Simulation summary

Au6Pd12Sb (R-3) / r²SCAN / cell volume (hexagonal axes, 57 atoms) 908.0 Å³
KInO2 (R-3m) / GGA-PBEsol / cell volume (hexagonal axes) 202.8 Å³ / number of formula units Z 3
SnAgCl6 (C2/m) / r2SCAN+rVV10 / cell volume 405.0 Å³ / number of formula units Z 2
In3CuCa2 (P3m1) / r²SCAN / cell volume (6 atoms) 149.8 Å³